First-principles data

- triclinic GeClF (P1): r2SCAN+rVV10 shortest Ge–F distance 1.83 Å, shortest Ge–Cl distance 2.27 Å